DFT results

r2SCAN predicts that YAl31C16Se8S8 (space group P1) has a total magnetic moment per formula unit of 0.00 μB.
WC predicts that Cr2CN (space group P-3m1) (remark: another spin order may be lower) has a total magnetic moment per formula unit of 0.86 μB.